Computed values

formula	symmetry	method	result
AgAl2	P-3m1	r2SCAN	energy above hull 4 meV/atom; cohesive energy 3.38 eV/atom; states at Fermi level 0.24 per eV per atom; unenhanced Sommerfeld coefficient 1.71 mJ/(mol K²); density 5.47 g/cm³
La2CoC	Pmmn	r2SCAN	energy above hull 76 meV/atom; cohesive energy 5.16 eV/atom; states at Fermi level 0.62 per eV per atom; unenhanced Sommerfeld coefficient 5.84 mJ/(mol K²); density 6.27 g/cm³
Y5Zr	Cmmm	r2SCAN	energy above hull 118 meV/atom; cohesive energy 4.26 eV/atom; states at Fermi level 0.91 per eV per atom; unenhanced Sommerfeld coefficient 12.90 mJ/(mol K²); density 4.76 g/cm³
ordered Ba0.5Sr1.5Ga	Pmc2_1	r2SCAN	energy above hull 61 meV/atom; cohesive energy 2.47 eV/atom; states at Fermi level 0.55 per eV per atom; unenhanced Sommerfeld coefficient 3.87 mJ/(mol K²); density 3.81 g/cm³
ScAuSb2	Cm	r2SCAN	energy above hull 98 meV/atom; cohesive energy 3.65 eV/atom; states at Fermi level 0.34 per eV per atom; unenhanced Sommerfeld coefficient 3.24 mJ/(mol K²); density 8.76 g/cm³; formation energy with spin-orbit coupling -0.512 eV/atom
parkerite-type Rh3Bi2S2	-	r2SCAN	energy above hull 11 meV/atom; cohesive energy 4.25 eV/atom; states at Fermi level 0.30 per eV per atom; unenhanced Sommerfeld coefficient 4.90 mJ/(mol K²); density 9.34 g/cm³; formation energy with spin-orbit coupling -0.376 eV/atom
Y5HfP6	C2/m	r2SCAN	energy above hull 2 meV/atom; cohesive energy 5.74 eV/atom; states at Fermi level 0.16 per eV per atom; unenhanced Sommerfeld coefficient 4.6 mJ/(mol K²); density 5.12 g/cm³; formation energy with spin-orbit coupling -1.797 eV/atom
TiCrB2	Amm2	r2SCAN	energy above hull 114 meV/atom; cohesive energy 5.86 eV/atom; states at Fermi level 0.17 per eV per atom; unenhanced Sommerfeld coefficient 1.60 mJ/(mol K²); density 5.46 g/cm³
Zr3Rh4Si4	Immm	r2SCAN	energy above hull 14 meV/atom; cohesive energy 6.32 eV/atom; states at Fermi level 0.51 per eV per atom; unenhanced Sommerfeld coefficient 13.2 mJ/(mol K²); density 7.71 g/cm³
HgV2Te4	C2/m	r²SCAN+rVV10	energy above hull 91 meV/atom; cohesive energy 3.32 eV/atom; states at Fermi level 0.40 per eV per atom; unenhanced Sommerfeld coefficient 6.65 mJ/(mol K²); density 7.14 g/cm³; formation energy with spin-orbit coupling -0.372 eV/atom
Ti6V7	R-3m	r2SCAN	energy above hull 121 meV/atom; cohesive energy 4.57 eV/atom; states at Fermi level 1.69 per eV per atom; unenhanced Sommerfeld coefficient 51.7 mJ/(mol K²); density 5.44 g/cm³
ordered Mg1.5Zn1.5In4	Immm	r2SCAN	energy above hull 78 meV/atom; cohesive energy 2.06 eV/atom; states at Fermi level 0.36 per eV per atom; unenhanced Sommerfeld coefficient 5.95 mJ/(mol K²); density 6.19 g/cm³
CaAg2PuS4	I-4m2	r2SCAN	energy above hull 33 meV/atom; cohesive energy 4.18 eV/atom; states at Fermi level 0.42 per eV per atom; unenhanced Sommerfeld coefficient 7.92 mJ/(mol K²); density 5.99 g/cm³; formation energy with spin-orbit coupling -1.320 eV/atom
TiWB	Cmcm	r2SCAN	energy above hull 7 meV/atom; cohesive energy 6.89 eV/atom; states at Fermi level 0.45 per eV per atom; unenhanced Sommerfeld coefficient 3.18 mJ/(mol K²); density 10.95 g/cm³; formation energy with spin-orbit coupling -0.600 eV/atom
ScGaAl2	P4/mmm	r2SCAN	energy above hull 0.0 meV/atom; cohesive energy 4.01 eV/atom; states at Fermi level 0.30 per eV per atom; unenhanced Sommerfeld coefficient 2.84 mJ/(mol K²); density 4.16 g/cm³
Ca2MgNi16	R3m	r2SCAN	energy above hull 16 meV/atom; cohesive energy 4.29 eV/atom; states at Fermi level 0.99 per eV per atom; unenhanced Sommerfeld coefficient 44.3 mJ/(mol K²); density 7.24 g/cm³